Calculated properties

Within r²SCAN, Ca5Ga2N4 in Cmce is found to have an ω_p of 2.11 eV, an RMS Fermi velocity of 3.73 ×10⁵ m/s, an electrical resistivity times electron MFP of 50.3 ×10⁻¹⁶ Ω m², a lowest plasma frequency ω_p of 0.35 eV, a Drude plasma energy (maximum over directions) of 3.56 eV and a product of resistivity and electron mean free path along the most favourable axis of 17.6 ×10⁻¹⁶ Ω m². trigonal ZrTi2Pt9 in P-3m1, no. 164 was studied in MACE-MPA-0 (machine-learned potential), where its formation energy per atom equals -0.9 eV per atom. Within r²SCAN, orthorhombic ErSi (erbium monosilicide) in Pnma, no. 62 is found to have a C44 of 67.8 GPa, a C55 of 69.5 GPa and a C66 of 103 GPa. Within r²SCAN, tetragonal NbVGa2 in P4/mmm, no. 123 is found to have a Bader partial charge averaged over Nb sites of 0.48 e, a Bader partial charge averaged over V sites of 0.69 e and a Bader partial charge averaged over Ga sites of -0.59 e.